Calculated properties

r²SCAN run on monoclinic MgZn3Hg2S5Se [Cm, #8] finished: harmonic average of the effective mass of holes over crystal directions = 0.360 m0, highest zone-center phonon frequency of the computed cell = 353.8 cm^-1, formation energy referenced to the Cm phases of MgZn5S5Se and MgHg5S5Se = 13.10 meV per atom
r²SCAN shifted to the HSE06 gap run on monoclinic K2Np3VO12 [C2/m, #12] finished: RI (long-wavelength limit) = 2.06, ε_inf = 4.25, RI at 589 nm = 2.15, Δn (long-wavelength limit) = 0.056, birefringence at a wavelength of 589 nm = 0.065, lowest photon energy with direct absorption coefficient α_dir ≥ 1 μm⁻¹ = 2.73 eV